| compound | symmetry | system | method | resistivity ρ at 300 K [uOhm cm] | lab value |
|---|---|---|---|---|---|
| ZnGaYLa | F-43m, #216 | - | PBEsol | 71.0 | - |
| AlZnMg | I4mm, #107 | - | r²SCAN | 5.5 | - |
| Ba2SrCaCu | P4/mmm | - | r²SCAN | 48.4 | - |
| InWTaC | P-6m2, #187 | - | PBEsol | 28.9 | - |
| AgPdSrBa | Amm2, #38 | - | r²SCAN | 18.7 | - |
| LaRu2As2 | I4/mmm | - | r²SCAN | 87.0 | - |
| Au (gold) | - | +1.5% strain along the [111] axis, no transverse cell relaxation | PBEsol | 2.6 | unstrained Au (Fm-3m): resistivity = 2.3 μΩ cm (298 K) |
| Al2Ag3La | Cmmm, #65 | - | r²SCAN | 17.7 | - |
| Tm4Os7Ge6 | Im-3m | - | r²SCAN | 113.3 | - |
| HfSc4N4 | R-3m, #166 | - | PBEsol + SOC | 24.0 | - |
| InPd2Ca2 | C2/c, #15 | - | r²SCAN | 20.0 | - |
| Ti4BN2 | Cmcm | - | r²SCAN | 39.3 | - |
| NiSmGe3 | Cmmm, #65 | - | r²SCAN | 29.5 | - |
| Er3Ni6Al2 | Im-3m | - | r²SCAN | 56.0 | - |
| AlCuMg | Imma, #74 | - | PBEsol | 6.9 | - |
| TiVTa2C4 | P2/m | - | PBEsol | 27.1 | - |